Calculated properties

trigonal intermetallic In2AgSn2 [P-3m1, no. 164]; PET-OMAD-S (machine-learned potential); conventional cell volume: 129.4 Å³; number of formula units Z: 1
CaMg2Ag3 [P4/mmm]; r2SCAN+SOC; unit cell volume: 121.9 Å³; number of formula units Z: 1
NaBiS2 [I41/amd]; MACE-MPA-0 (machine-learned potential); unit-cell volume: 384.2 Å³; number of formula units Z: 4
HoFe3BC [P63/mmc]; GGA-PBEsol; volume of the unit cell (12 atoms): 122.9 Å³; volume per atom: 10.24 Å³
MgIrAgIn [P-42m]; MACE-MPA-0 (machine-learned potential); unit cell volume: 278.7 Å³; number of formula units Z: 4
KAlO2 [Fd-3m]; WC; cell volume: 516.6 Å³; number of formula units Z: 8
tetragonal intermetallic LaCdGa2Al4 [P4/mmm, no. 123]; WC; volume of the unit cell: 163.7 Å³; number of atoms in the cell: 8
orthorhombic SrBiCuS2Se [Cmcm, no. 63]; GGA-PBEsol; cell volume: 558.3 Å³; number of atoms in the cell: 24
SrCuOS [Pm]; MACE-MPA-0 (machine-learned potential); unit-cell volume (Z = 2): 144.2 Å³
tetragonal intermetallic Co4NiAl5 [P4/m, no. 83]; MEAM (force field); unit cell volume: 117.6 Å³; number of atoms in the cell: 10
LaRhO3 [Pnma]; r2SCAN+rVV10; unit-cell volume (Z = 4): 248.4 Å³; volume per atom: 12.42 Å³
tetragonal Bi6O8ICl [I4/mmm, no. 139]; HSE06; unit cell volume: 593.7 Å³; number of formula units Z: 2
trigonal intermetallic NiAl5 [P-3m1, no. 164]; OFR2; conventional cell volume: 87.77 Å³; number of formula units Z: 1; volume per atom: 14.63 Å³
monoclinic Al2GaPO7 [Cm, no. 8]; BEEF-vdW; unit-cell volume (22 atoms): 237.8 Å³
KLiZnS2 [I-4m2]; SOGGA; conventional cell volume: 197.3 Å³; number of formula units Z: 2
trigonal Y2HfP3 (yttrium hafnium phosphide) [P-3m1, no. 164]; GGA-PBEsol; volume of the unit cell (6 atoms): 121.3 Å³; volume per atom: 20.21 Å³
rhombohedral CuTaO3 (copper tantalum oxide) [R-3c, no. 167]; GGA-PBE; unit cell volume (hexagonal axes): 339.8 Å³; number of atoms in the cell: 30
monoclinic NaAsF6 [C2, no. 5]; r²SCAN; unit cell volume (Z = 2): 228.0 Å³
Mg2Ti3B2O4 [R-3m]; r²SCAN; unit cell volume (hexagonal axes, 33 atoms): 306.6 Å³; volume per atom: 9.290 Å³
tetragonal SrZnCl4 (strontium zinc chloride) [I4_1/a, no. 88]; r²SCAN; cell volume (Z = 4): 609.6 Å³
hexagonal intermetallic SrPd5 [P6/mmm, no. 191]; r²SCAN; cell volume V (6 atoms): 111.3 Å³
trigonal CaLaBe2Si2 (calcium lanthanum beryllium silicide) [P-3m1, no. 164]; r²SCAN; volume of the conventional unit cell (Z = 1): 118.7 Å³
orthorhombic Ca2Pd2Si (calcium palladium silicide) [Fdd2, no. 43]; LDA; cell volume (40 atoms): 790.8 Å³; volume per atom: 19.77 Å³
NiAs-type CoSb [P63/mmc]; GGA-PBEsol; cell volume (4 atoms): 64.78 Å³